largely disordered WY/amorphous HfO₂ stack, with 2 interfacial O atoms per nm²
functional: r²SCAN with HSE06 band edges
remark: a learned potential made the glass; doubtful
Schottky barrier to the valence band: 4.523 eV